Simulation summary

CrCo2 (space group Cmcm) by r2SCAN → cell volume 132.8 Å³, number of atoms in the cell 12
B2 NiMn (space group Pm-3m, #221) by r2SCAN (remark: not the ground state) → cell volume (2 atoms) 24.50 Å³
orthorhombic TlF (space group Pbcm) by rev-vdW-DF2 → cell volume (8 atoms) 175.6 Å³
Ni2MoW (space group P4/mmm, #123) by r2SCAN → cell volume 52.21 Å³, number of atoms in the cell 4
ScGaO3 (space group Cm, #8) by SevenNet-0+D3(BJ) (machine-learned potential) → cell volume (Z = 4) 227.3 Å³
Au (space group Fm-3m, #225) by RPBE → cell volume (4 atoms) 75.53 Å³, volume per atom 18.88 Å³
Nb3V7O20 (space group P1) by r2SCAN → cell volume 315.0 Å³, number of atoms in the cell 30
Hf4Ru2NiGa (space group R-3m) by SevenNet-0 (machine-learned potential) → cell volume (hexagonal axes, 24 atoms) 416.8 Å³
YAuF6 (space group P4/mnc) by r2SCAN → cell volume (32 atoms) 464.3 Å³
Pu4As3P (space group Pm-3m, #221) by CHGNet 0.3.0 (machine-learned potential) → cell volume 192.7 Å³, number of formula units Z 1, volume per atom 24.09 Å³
PuTlO3 (space group Fd-3m, #227) by r2SCAN → cell volume 1427 Å³, number of atoms in the cell 80, volume per atom 17.84 Å³
Bi2Ba2RbO7 (space group I4mm, #107) by r2SCAN → cell volume (24 atoms) 412.1 Å³
spinel Al2ZnSe4 by r2SCAN → cell volume (Z = 8) 1188 Å³
marcasite-type FeSe2 by PBE → cell volume (6 atoms) 99.90 Å³, volume per atom 16.65 Å³
TaSi3CGe3 (space group R3m, #160) by HSE12s+SOC → cell volume (hexagonal axes, Z = 3) 453.4 Å³
GdGaTeO6 (space group P-31c) by PBE → cell volume 233.1 Å³, number of atoms in the cell 18
In2Te5 (space group C2/m, #12) by PBEsol → cell volume 430.2 Å³, number of atoms in the cell 14
Pu2MgRu (space group I4/mmm) by PBE → cell volume 174.5 Å³, number of atoms in the cell 8
Mg4LiBa3 (space group P4/mmm, #123) by PBEsol → cell volume 276.5 Å³, number of atoms in the cell 8, volume per atom 34.56 Å³
NbYO4 (space group P2/c, #13) by PBEsol → cell volume 144.3 Å³, number of formula units Z 2
NiLiO2 (space group C2, #5) by r2SCAN → cell volume 195.8 Å³, number of atoms in the cell 24
LaRhSi3 (space group I4mm) by LDA → cell volume (Z = 2) 173.7 Å³, volume per atom 17.37 Å³
Si11C (space group Pm, #6) by r2SCAN → cell volume 219.3 Å³, number of formula units Z 1
Ni3PSn2Cl (space group R3m, #160) by PET-OMat-S (machine-learned potential) → cell volume (hexagonal axes, 21 atoms) 353.8 Å³